DFT results

We ran r2SCAN shifted to the HSE06 gap on Na3Mg2RuO6 (C2/m) and found that its index of refraction at 589 nm for light polarized perpendicular to the ab-plane is 2.02, its a-axis refractive index at 589 nm is 2.18 and its b-axis refractive index at 589 nm is 2.21.
When Au2PdTa (Pmmn) is calculated with r2SCAN meta-GGA (remark: doubtful: two programs disagree under PBEsol), the refractive index n (λ = 589 nm) is 3.716.
When Ba3Rb2S6U (C2/m) is calculated with r2SCAN+rVV10 shifted to the HSE06 gap, the index of refraction at 589 nm along a principal axis tilted 4° from b is 2.06, the n (λ = 589 nm, E at 5° to a) is 2.07 and the refractive index n for 589 nm light polarised almost normal to the a–b plane is 2.12.
When La4Au3O4Cl (Amm2) is calculated with r2SCAN shifted to the HSE06 gap, the a-axis refractive index at 589 nm is 5.91, the b-axis refractive index at 589 nm is 4.07 and the nc(589 nm) is 3.63.
When CdPb2S6U (R3) is calculated with r2SCAN+rVV10 shifted to the HSE06 gap, the ordinary refractive index at 589 nm is 3.59 and the nc(589 nm) is 3.39.
When AgCeNSe (P4/nmm) is calculated with r2SCAN shifted to the HSE06 gap, the ordinary refractive index at 589 nm is 4.16 and the nc(589 nm) is 4.50.
When Mg2SSe2Zn (Cmc2_1) is calculated with r2SCAN shifted to the HSE06 gap, the a-axis refractive index at 589 nm is 2.24, the b-axis refractive index at 589 nm is 2.23 and the nc(589 nm) is 2.25.
When NaGdCu2F8 (I422) is calculated with r2SCAN shifted to the HSE06 gap, the ordinary refractive index at 589 nm is 1.50 and the nc(589 nm) is 1.52.